{"compound": "CuInGeSe4", "space_group": "I-4", "system": "wavelength: 228", "method": "HSE06 with independent particles, at long wavelengths", "static refractive index (HSE06, independent-particle approximation)": 2.70, "static-limit birefringence Δn(0) at the HSE06 independent-particle level": 0.035}